Computed values

Within r2SCAN, Y10PtAl3 (P6_3/mmc) is found to have a volume of the unit cell of 784.3 Å³, a number of formula units Z of 2 and a volume per atom of 28.01 Å³.
Mg2Pt5P2 (P4/mmm) was studied in r2SCAN, where its volume of the conventional unit cell (Z = 1) equals 138.6 Å³.
LaNiO2(O2) (P2_1/c) was studied in r2SCAN, where its unit-cell volume (24 atoms) equals 286.6 Å³.
Within PBEsol, Ga2Al2N3Sb (Pm) is found to have a cell volume V of 124.3 Å³, a number of formula units Z of 1 and a volume per atom of 15.54 Å³.
Within r2SCAN+U, orthorhombic CaMoO3 is found to have a cell volume V of 239.8 Å³, a number of formula units Z of 4 and a volume per atom of 11.99 Å³.
Within PET-OMAD-S (machine-learned potential), BaAg4Sb2 (P4_2/mnm) is found to have a unit cell volume of 325.5 Å³ and a number of atoms in the cell of 14.
Within MACE-MPA-0 (machine-learned potential), ordered Sn0.2Ge0.2Si0.6 (R3m) is found to have a cell volume (hexagonal axes, 30 atoms) of 713.2 Å³ and a volume per atom of 23.77 Å³.
Al2NP (P-4m2) was studied in PBEsol, where its conventional cell volume equals 59.31 Å³ and its number of formula units Z equals 1.
Within r2SCAN, Mg6ZnBi (Amm2) is found to have a volume of the unit cell of 356.8 Å³ and a number of atoms in the cell of 16.
low cristobalite (SiO2) was studied in PBE+D3(BJ), where its unit cell volume (12 atoms) equals 149.4 Å³.
IrRhZnSn (F-43m) was studied in HSE06, where its unit-cell volume equals 240.5 Å³, its number of formula units Z equals 4 and its volume per atom equals 15.03 Å³.
Within r2SCAN, ZrNiCd (Cmcm) is found to have a cell volume V (12 atoms) of 214.8 Å³.
SiSe2 (Ibam) was studied in PBE+D3(BJ), where its unit cell volume equals 323.6 Å³ and its number of atoms in the cell equals 12.
alpha-NaFeO2-type KBiS2 was studied in PBE, where its unit cell volume (hexagonal axes, 12 atoms) equals 338.5 Å³.
CsRbV2Br8 (R-3) was studied in r2SCAN+U+rVV10, where its volume of the conventional unit cell (hexagonal axes) equals 1320 Å³ and its number of atoms in the cell equals 36.
Within PBE, spinel ZnIn2O4 (Fd-3m) is found to have a cell volume (56 atoms) of 742.2 Å³.